First-principles data

ZrCr4N5 (I4/mmm) was studied in LDA (remark: another spin order may be lower), where its total spin moment equals 6.90 μB/formula unit.
Li$_2$MgNpS$_4$ (No. 10) was studied in r²SCAN, where its total spin moment equals 0.00 μB/formula unit.
Within r2SCAN+D4, LiTeF5 (P4/n) is found to have a total spin moment of 0.00 μB/formula unit.
Within r²SCAN, ZrCuGe$_2$ (No. 129) is found to have a total spin moment of 0.00 μB/formula unit.
Li6Rh2O7 (P-1) was studied in r²SCAN, where its total spin moment equals 2.00 μB/formula unit.
Within BLYP, dimanganese nitride (Mn$_2$N) (No. 58) (remark: another spin order may be lower) is found to have a total spin moment of 4.20 μB/formula unit.
Within r2SCANh, LiTaSF4 (P4/nmm) is found to have a total spin moment of 0.00 μB/formula unit.
Within optPBE-vdW, CrPt$_6$Bi (No. 123) (remark: another spin order may be lower) is found to have a total spin moment of 3.51 μB/formula unit.
Rb$_2$CoTe$_3$O$_{12}$ (No. 53) was studied in r2SCAN+U, where its total spin moment equals 0.00 μB/formula unit.
Within r²SCAN, RhAl2 (Fm-3m) is found to have a total spin moment of 0.00 μB/formula unit.
Ga$_2$SiO$_5$ (No. 62) was studied in r²SCAN, where its total spin moment equals 0.00 μB/formula unit.
Within LDA, MoSbF (No. 187) (remark: another spin order may be lower) is found to have a total spin moment of 1.00 μB/formula unit.